DFT results

r²SCAN gives Ni2Cu (Immm, #71) a unit cell volume of 64.80 Å³ and a number of atoms in the cell of 6.

r²SCAN predicts that HoNiSn (Pnma, #62) has a unit cell volume of 238.2 Å³ and a number of atoms in the cell of 12.

r²SCAN gives BaAsS3 (P21/c) a unit cell volume of 561.8 Å³ and a number of formula units Z of 4.

r²SCAN predicts that BaAuAs (P-6m2, #187) has a unit cell volume of 82.79 Å³ and a number of atoms in the cell of 3.